Task: estimate the r2SCAN result for Sr2PdIn3 [P63/mmc].
Answer: wavelength (dip in reflectance) 560 nm and reflectance (dip in reflectance) 51 %

Task: estimate the r2SCAN+rVV10 result for Ba4Pt2Br [#166].
Answer: wavelength (dip in reflectance) 530 nm and reflectance (dip in reflectance) 13 %

Q: What does r2SCAN give for Sc2HfGa [P4/mmm]?
A: The wavelength (dip in reflectance) is 430 nm and the reflectance (dip in reflectance) is 45 %.

Task: estimate the r2SCAN result for Nb2InB [R-3m].
Answer: wavelength (dip in reflectance) 520 nm and reflectance (dip in reflectance) 49 %

Q: What does r2SCAN give for RuRh9Pt2 [P4/mmm]?
A: The wavelength (dip in reflectance) is 400 nm and the reflectance (dip in reflectance) is 74 %.

Task: estimate the r2SCAN result for HfNb2AlC2 [#194].
Answer: wavelength (dip in reflectance) 470 nm and reflectance (dip in reflectance) 44 %

Task: estimate the r2SCAN result for YbNiIn2 [Cmcm].
Answer: wavelength (dip in reflectance) 650 nm and reflectance (dip in reflectance) 49 %

Q: What does r2SCAN+rVV10 give for CrTeSe [#156]?
A: The wavelength (dip in reflectance) is 640 nm and the reflectance (dip in reflectance) is 28 %.

Q: What does r2SCAN give for CaLa2Cu3 [#123]?
A: The wavelength (dip in reflectance) is 610 nm and the reflectance (dip in reflectance) is 46 %.

Task: estimate the r2SCAN result for CaMg6Ga6 [#71].
Answer: wavelength (dip in reflectance) 480 nm and reflectance (dip in reflectance) 73 %

Q: What does r2SCAN give for La2Pt3ZnGe4 [P-4m2]?
A: The wavelength (dip in reflectance) is 620 nm and the reflectance (dip in reflectance) is 41 %.

Task: estimate the r2SCAN result for MgGa4Al [#191].
Answer: wavelength (dip in reflectance) 450 nm and reflectance (dip in reflectance) 85 %

Task: estimate the r2SCAN+rVV10 result for BaCu2Bi2 [#129].
Answer: wavelength (dip in reflectance) 750 nm and reflectance (dip in reflectance) 36 %

Q: What does r2SCAN give for Chevrel-phase TmMo6S8?
A: The wavelength (dip in reflectance) is 460 nm and the reflectance (dip in reflectance) is 39 %.

Q: What does r2SCAN give for PdP4 [#14]?
A: The wavelength (dip in reflectance) is 610 nm and the reflectance (dip in reflectance) is 33 %.

Q: What does r2SCAN+rVV10 give for GaSnSe3 [#36]?
A: The wavelength (dip in reflectance) is 520 nm and the reflectance (dip in reflectance) is 29 %.